Calculated properties

Crystal & Symmetry & Case & Theory & Remark & Result \\
\hline
WRu7 & P-6m2 & - & r²SCAN & - & vib. free energy (50 K) 35 meV per atom; vib. free energy (100 K) 33 meV per atom; vib. free energy (200 K) 19 meV per atom; vib. free energy (298 K) -7 meV per atom; vib. free energy (600 K) -126 meV per atom; vib. free energy (1000 K) -343 meV per atom \\
intermetallic Pd$_{3}$Au$_{2}$In$_{2}$ & R$\bar{3}$m & - & r²SCAN & - & electric field gradient V$_{zz}$ at In 12.7 ×10²¹ V/m²; η of the EFG at In 0.00; magnitude of the In quadrupole coupling constant 238 MHz; highest NQR transition frequency for In 39.6 MHz \\
C14H12N2O2 & Pc & - & r2SCAN+rVV10 & - & avg. Bader charge (C) 0.26 e; avg. Bader charge (H) 0.11 e; avg. Bader charge (O) -1.21 e; avg. Bader charge (N) -1.31 e \\
scandium chromium hydride Sc$_{2}$CrH$_{6}$ & Fm$\bar{3}$m & substitutional Mo impurity at the Cr site (MoCr), sublattice concentration 1/4 & r²SCAN & - & lattice parameter a 6.599 angstrom; mean dopant–neighbour distance over the 6 closest atoms 1.797 angstrom; ΔV/V (per-atom volumes) 2.747 % \\
intermetallic Cr$_{2}$Pd$_{9}$In & P4/mmm & - & r²SCAN & - & density of electronic states at ε$_{F}$ 1.04 per eV per atom \\
intermetallic CaIn$_{4}$Ga$_{2}$ & Cmmm & - & r²SCAN & - & electric field gradient V$_{zz}$ at Ca 1.11 ×10²¹ V/m²; η of the EFG at Ca 0.15; magnitude of the Ca quadrupole coupling constant 1.09 MHz; highest NQR transition frequency for Ca 0.234 MHz; electric field gradient V$_{zz}$ at Ga -2.15 ×10²¹ V/m²; η of the EFG at Ga 0.08 \\
Na3Mg2CoO6 & C2/m & - & r2SCAN+U & - & E$_{hull}$ 37 meV per atom; ρ$_{calc}$ 3.70 g cm⁻³ \\
hafnium tantalum niobium sulfide HfTaNb$_{2}$S$_{8}$ & - & substitutional Te impurity at the S site (TeS) (next to 2 Nb and 1 Ta) in a sheet, sublattice concentration 1/24 & rMS-RPBEl & doubtful & work function Φ 5.28 eV \\
ordered MgIn$_{0.5}$Al$_{0.5}$ & P4/mmm & - & r²SCAN & - & E$_{f}$ -0.05 eV atom⁻¹ \\
scandium iron germanide ScFeGe & P$\bar{6}$2m & - & r²SCAN & - & total magnetic moment per atom 0.00 Bohr magnetons per atom \\
cubic Y$_{2}$O$_{3}$ & Ia$\bar{3}$ & O vacancy (VO) & HSE06 & at or just beyond a band edge in HSE06 & (-1/-2) thermodynamic transition level above the valence band edge 5.86 eV; (-1/-2) thermodynamic transition level below the conduction band edge -0.20 eV \\
VMo7 & P4/mmm & - & r²SCAN & - & avg. Bader vol. (V) 10.8 Å³; avg. Bader vol. (Mo) 16.0 Å³ \\